Simulation summary

crystal & space group & functional & remark & result \\
\hline
Hf5SiN8 & I-4 & LDA & - & cell volume 345.2 Å³; number of atoms in the cell 28 \\
orthorhombic AuBaLaS$_{3}$ & No. 62 & r²SCAN+rVV10 & - & cell volume V 599.0 Å³; number of atoms in the cell 24 \\
trigonal Mg$_{3}$Pd$_{4}$Zn$_{2}$ & No. 164 & GGA-PBEsol & - & conventional cell volume 135.0 Å³; number of atoms in the cell 9; volume per atom 15.00 Å³ \\
BeZnSe2 & Pmc21 & r²SCAN+D3(BJ) & - & conventional cell volume (Z = 2) 156.1 Å³ \\
hexagonal CuInZr & No. 186 & r²SCAN+SOC & - & cell volume V (Z = 2) 114.0 Å³ \\
orthorhombic strontium dichloride (SrCl$_{2}$) & No. 58 & GGA-PBEsol & - & volume of the unit cell 195.6 Å³; number of atoms in the cell 6 \\
orthorhombic Mg$_{3}$O$_{5}$Sr$_{2}$ & No. 63 & r²SCAN & - & unit-cell volume (160 atoms) 2173 Å³ \\
Ga2TeSe & P-6m2 & PBE+D3(BJ) & - & volume of the unit cell 217.7 Å³; number of atoms in the cell 8 \\
tetragonal bismuth trioxide (Bi$_{2}$O$_{3}$) & No. 132 & r²SCAN & - & cell volume V 168.6 Å³; number of atoms in the cell 10 \\
wurtzite gallium monoarsenide & No. 186 & GGA-PBE & - & unit cell volume 95.99 Å³; number of formula units Z 2 \\
Gd2TiMoO8 & I-4 & r²SCAN & - & unit cell volume (Z = 2) 300.7 Å³ \\
orthorhombic H$_{4}$MnNa & No. 65 & GGA-PBEsol & - & unit cell volume 117.6 Å³; number of formula units Z 2 \\
orthorhombic Ru$_{2}$Te$_{2}$Y$_{5}$ & No. 63 & r²SCAN+rVV10 & - & unit-cell volume (36 atoms) 928.1 Å³ \\
rhombohedral AsV$_{9}$ & No. 166 & GGA-PBEsol & - & unit-cell volume (hexagonal axes, Z = 3) 387.9 Å³ \\
hexagonal H$_{2}$Li$_{3}$ & No. 194 & rev-vdW-DF2 & - & conventional cell volume 101.8 Å³; number of atoms in the cell 10 \\
zinc-blende GaSb & F-43m & SCAN & - & unit cell volume (Z = 4) 227.7 Å³ \\
Tb2FeC4 & Ibam & r²SCAN+rVV10 & - & unit-cell volume (Z = 4) 360.6 Å³ \\
rhombohedral Bi$_{2}$PbPo$_{4}$ & No. 166 & r²SCAN+rVV10 & - & conventional cell volume (hexagonal axes, Z = 3) 766.1 Å³; volume per atom 36.48 Å³ \\
CaSn3Se4 & Cmmm & r²SCAN & - & unit cell volume (16 atoms) 436.1 Å³ \\
Li2CuS2 & P-4m2 & r²SCAN & - & unit-cell volume 159.4 Å³; number of formula units Z 2; volume per atom 15.94 Å³ \\
monoclinic CdClSb & No. 11 & r²SCAN+D3(BJ) & doubtful: it relaxed to a cell whose proportions differ from the given one's by over 8% & volume of the conventional unit cell (6 atoms) 175.0 Å³ \\
tetragonal CCeLi$_{8}$ & No. 129 & r²SCAN & - & volume of the conventional unit cell 410.6 Å³; number of formula units Z 2; volume per atom 20.53 Å³ \\
Ba2Tl2O5 & Ima2 & HSE & - & unit cell volume 650.6 Å³; number of formula units Z 4 \\
trigonal magnesium fluoroborate (Mg(BF$_{4}$)$_{2}$) & No. 164 & r²SCAN+rVV10 & - & volume of the conventional unit cell (Z = 1) 110.6 Å³; volume per atom 10.05 Å³ \\